Simulation summary

Nb₂PdS₅ (C2/m), n-type carriers
functional: HSE06+SOC
S at carrier concentration 1e+18 cm⁻³ and T = 900 K: -3 μV K⁻¹
S at carrier concentration 1e+19 cm⁻³ and T = 900 K: -3 μV K⁻¹
S at carrier concentration 1e+20 cm⁻³ and T = 900 K: -8 μV K⁻¹
S at carrier concentration 1e+21 cm⁻³ and T = 900 K: -42 μV K⁻¹

Li2PuSbS4 (P2/m)
functional: DFT-r2SCAN
magnitude of m_s(Pu) with SOC: 4.52 Bohr magnetons

LiAgCl₂ (R-3m)
functional: r²SCAN+rVV10
ΔE_f: -1.38 eV atom⁻¹

ZrRu₃C (Pm-3m)
functional: r²SCAN+SOC
remark: The undoped crystal's own electrons and holes change the coefficient by 10 μV/K or more up to 10²¹ per cm³ at 300 K, up to 10²¹ at 600 K and up to 10²¹ at 900 K, and the second set's often at heavier doping and lower temperature too. Those values hang on the overlap, and on giving electrons and holes the same relaxation time. r2SCAN can close a real gap. HSE06 gives these bands no gap
intrinsic carrier concentration n_i at T = 300 K: 4.4e+21 cm^-3
intrinsic carrier concentration n_i at T = 600 K: 4.5e+21 cm^-3
intrinsic carrier concentration n_i at T = 900 K: 4.6e+21 cm^-3

Zr₃BiTe (P2₁/m)
functional: r²SCAN+rVV10
density of states at the Fermi level: 0.57 per eV per atom

Ti₅Ru₆Al (Immm)
functional: DFT-r2SCAN
CIE 1976 lightness: 81
CIELAB a*: -1
yellowness (b*): -1
CIELAB chroma C*: 2

SiO₂ (P6/mmm)
functional: DFT-r2SCAN
calculated density: 2.10 g cm⁻³
formation energy ΔE_cp relative to the most competing phases: 32 meV per atom
cohesion energy: 6.44 eV atom⁻¹
experiment: SiO2 (amorphous, fused quartz): density 2200 kg/m³ (298 K); SiO2 (phase not stated): cohesive energy 1864.9 kJ/mol (enthalpy of atomisation at 298 K)

Ta₂Se₃S (P-6m2)
functional: r²SCAN+rVV10
remark: metallic, and in good metals electrons carry most of the heat
B/G: 1.74
longitudinal sound velocity: 3.30 km s⁻¹
transverse sound velocity: 1.89 km s⁻¹
average sound speed v_avg: 2.10 km s⁻¹
Debye temperature T_D: 224 K
minimum lattice thermal conductivity: 0.51 W/m-K